r²SCAN predicts that LaBeH₅ [Imm2] has an onset of interband transitions of 1.42 eV, a solar-weighted absorptance of an optically thick sample of 78 %, a light transmittance τ_v of a 10 nm layer of 73 %, a hyperbolic window width of 0.00 eV and an average interband dielectric loss factor ε″ over the 800–2500 nm band of 0.50.
r²SCAN with HSE06 band edges gives an O self-interstitial in SrCa(CO₃)₂ [Pmc2₁] a 300 K emission peak width (FWHM) for capture of a CBM electron by the -1 charge state of 0.85 eV.
r²SCAN predicts that BaPd₂Ge₂ [I4/mmm] has a mean Bader basin volume V_Bader of Ba of 26.4 Å^3, a mean Bader basin volume V_Bader of Pd of 21.0 Å^3 and a mean Bader basin volume V_Bader of Ge of 21.5 Å^3.
r²SCAN predicts that Y₂CuAu [Amm2] has a compression modulus of 80 GPa.
MACE-MPA-0 (machine-learned potential) predicts that Ni₃AgSn₂Sb [Cm] ((100) plane strained biaxially by -3%) has an elastic strain energy of 13.08 meV/atom and a mean biaxial stress (tension positive) of -3.869 GPa.
r²SCAN+rVV10 gives a-Si–O–N (37 at.% Si, 40.9 at.% O and 22 at.% N) (remark: a learned potential made the glass) a density of 2.57 g cm⁻³.
HSE gives KBeAs [P6̄m2] a compression modulus of 43 GPa.
r²SCAN+rVV10 with HSE06 band edges predicts that a cerium(001)/La-terminated lanthanum oxyorthosilicate (010) (X1 oxyorthosilicate structure) stack has a Schottky barrier to the conduction band of 1.60 eV.
r²SCAN+rVV10 gives NH4BeF3 [P21/c] (remark: has imaginary modes) a phonon cutoff frequency of 3519 cm^-1 and a highest LO phonon frequency at Γ of 3519 cm^-1.
DFT-LDA predicts that WRh₂Al [P4/mmm] (remark: doubtful: the average over energy may be far from the value at the Fermi level itself, and can even change the other way) has a D(E) averaged from about 0.2 eV below to about 0.2 eV above E_F of 0.320 states/eV per atom and a ⟨v_F⟩ of 5.843 10⁵ m/s.
r²SCAN predicts that Ba₂ScInSnO₃ [P4/nmm] has a net magnetic moment μ of 0.0 μ_B/atom.
r²SCAN gives SnTiO₃ [P2₁/m] an average Sn-site bond length (5 nearest neighbors) of 2.443 angstrom.
r²SCAN predicts that Ca₂RhPdSn₄ [Amm2] (remark: metallic, and in good metals electrons carry most of the heat) has a Pugh's ratio B/G of 2.14, a compressional wave velocity of 4.01 km/s, a transverse elastic wave velocity v_t of 2.15 km/s, an average sound velocity of 2.40 km/s, a Debye temperature T_D of 253 K and a minimum lattice thermal conductivity of 0.58 W/mK.
r²SCAN gives Sc₂WN₄ [R3̄] a density of 5.35 g cm⁻³ and an E_coh of 6.40 eV atom⁻¹.
r²SCAN and HSE06 predicts that B-Gd₂O₃ has an ε_∞ of 4.05, an ε_ion of 20.3, a refractive index n of 2.01, a refractive index anisotropy (Δn) of 0.039, an electronic zero-frequency reflectivity R(0) of 0.113 and a clamped-ion polarisability of 8.71 Å³ per formula unit. In the lab, it shows a refractive index of 2.04 (B-type, at 589 nm, only one index listed). In the lab, Gd2O3 (Ia-3) shows an electronic permittivity of 4.4 (square of refractive index).
r²SCAN gives SrMgPt₂Ga₄ [Amm2] a C11 of 103 GPa, a C12 of 85.9 GPa, a C13 of 44.4 GPa, a C22 of 157 GPa, a C23 of 52.7 GPa and a C33 of 106 GPa.
r²SCAN predicts that Ti2Rh3In2 [R-3m] has a Ti 3d contribution to N(E_F) in states per eV per Ti atom of 0.50, a Rh 4d contribution to N(E_F) in states per eV per Rh atom of 0.20, an In 5s contribution to N(E_F) in states per eV per In atom of 0.041 and an In 5p contribution to N(E_F) in states per eV per In atom of 0.24.
r²SCAN with HSE06 band edges predicts that Mn on Cu's site in Cu3AsS4 [Pmn21] (site 4b at 0.25 0.33 0.5, in the growth that favours it most) (remark: further charges may be stable) has a ΔE_f(q = 0) with the Fermi energy at the VBM of 2.80 eV.
r²SCAN+DMFT at 600 K gives β-VTeO₄ a magnetic-ion contribution to the states at the poorer edge of the DMFT gap (0 if there is no gap or a wide band sets it) of 78 %.
r²SCAN+U predicts that Cs3Rb2PuF9 [P-3m1] has an E above hull of 55 meV/atom and a density of 4.31 g cm⁻³.
GGA-PBEsol gives NiPbH₆ [R3̄m] a VRH shear modulus G of 27.48 GPa, a Young's modulus (Voigt–Reuss–Hill average) of 69.44 GPa, a Poisson's ratio ν_H in the Hill approximation of 0.263, a longitudinal acoustic velocity (polycrystalline average) of 3.630 km/s and an aggregate shear-wave velocity V_S of 2.057 km/s.
r²SCAN predicts that Si₃Sn [C2/m] has a lowest zone-center optical phonon frequency (negative if imaginary) of 57.51 cm^-1.
HSE predicts that CeCmV₂O₈ [I4̄m2] has a calculated minimum vertical gap between the valence and conduction bands of 1.86 eV.
r²SCAN gives Ni₃Zn₂Ge [Cmmm] a C44 of 101 GPa, a C55 of 98.6 GPa and a C66 of 12.9 GPa.